Simulation summary

PBEsol run on Al3As5Ga2 (Cm) (remark: doubtful: it relaxed to a cell whose proportions differ from the given one's by over 8%) finished: conventional cell volume = 456.7 Å³, number of atoms in the cell = 20, volume per atom = 22.84 Å³
HSE03 run on Al4HfPd5 (P4/mmm) finished: conventional cell volume (Z = 1) = 149.6 Å³, volume per atom = 14.96 Å³
PBE run on Al2TiW (Pmmm) finished: conventional cell volume = 62.82 Å³, number of formula units Z = 1
PET-MAD-S 1.6 (machine-learned potential) run on C12HgLi (P6/mmm) finished: conventional cell volume (14 atoms) = 172.0 Å³, volume per atom = 12.29 Å³
PBE run on RuIr (Pm-3m) finished: conventional cell volume (Z = 1) = 29.45 Å³
PBEsol run on As3In5P2 (Cm) finished: conventional cell volume = 540.6 Å³, number of atoms in the cell = 20
r2SCAN run on C3Hf4N (Pm-3m) finished: conventional cell volume (Z = 1) = 97.53 Å³
SevenNet-0 (machine-learned potential) run on WS2 (Fd-3m) finished: conventional cell volume = 839.3 Å³, number of atoms in the cell = 48, volume per atom = 17.49 Å³
EAM (force field) run on AlW3 (Pm-3n) finished: conventional cell volume = 134.6 Å³, number of formula units Z = 2, volume per atom = 16.82 Å³
MACE-MPA-0 (machine-learned potential) run on BaO6PbSn2 (P4/mmm) finished: conventional cell volume = 143.0 Å³, number of formula units Z = 1, volume per atom = 14.30 Å³
r²SCAN+U+rVV10 run on K2InVI6 (R3) finished: conventional cell volume (hexagonal axes) = 1165 Å³, number of atoms in the cell = 30, volume per atom = 38.84 Å³
r²SCAN+rVV10 run on B9Ga4N9S4 (R-3m) finished: conventional cell volume (hexagonal axes, Z = 6) = 2090 Å³
PBEsol run on Cd6SeTe5 (Cm) finished: conventional cell volume = 795.9 Å³, number of formula units Z = 2
PET-OMat-S (machine-learned potential) run on CuPbSr2Te4 (P2/m) finished: conventional cell volume (8 atoms) = 274.6 Å³
HSE06 run on gamma-silicon nitride finished: conventional cell volume (56 atoms) = 458.5 Å³
r²SCAN+U run on CsO9Pu3 (P-1) finished: conventional cell volume (Z = 2) = 447.7 Å³
HSEsol run on Ba12S28SnZn12Zr (I4/m) finished: conventional cell volume (108 atoms) = 2566 Å³, volume per atom = 23.76 Å³
PET-MAD-S 1.6 (machine-learned potential) run on BrClTl2 (R-3m) finished: conventional cell volume (hexagonal axes) = 422.7 Å³, number of formula units Z = 3
r2SCAN run on CPt3 (R-3m) finished: conventional cell volume (hexagonal axes) = 318.5 Å³, number of formula units Z = 6
MACE-MPA-0 (machine-learned potential) run on rutile-type iron(II) fluoride finished: conventional cell volume (Z = 2) = 77.69 Å³
r²SCAN+U run on CaV2O4 (Fddd) finished: conventional cell volume (56 atoms) = 672.6 Å³
r2SCAN run on full-Heusler Co2SiV finished: conventional cell volume = 178.4 Å³, number of atoms in the cell = 16
PBE+D3 run on zinc silicon nitride (ZnSiN2) (R3m) finished: conventional cell volume (hexagonal axes) = 127.2 Å³, number of formula units Z = 3
PET-MAD-S 1.6 (machine-learned potential) run on AuBi2PdSn6 (P2) finished: conventional cell volume = 261.0 Å³, number of atoms in the cell = 10